{"compound": "CsRb3Os2O8", "space_group": "P-3m1", "method": "r²SCAN shifted to the HSE06 gap", "ordinary index n_o at 589 nm (E ⊥ c)": 1.85, "refractive index along the c axis at 589 nm": 1.87}
{"compound": "InSbSe4", "space_group": "P2/m", "system": "mobile electrons", "method": "HSE06 + spin-orbit coupling", "S (300 K, doping 1e+18 cm⁻³) [μV/K]": -99, "S (300 K, doping 1e+19 cm⁻³) [μV/K]": -212, "S (300 K, doping 1e+20 cm⁻³) [μV/K]": -83}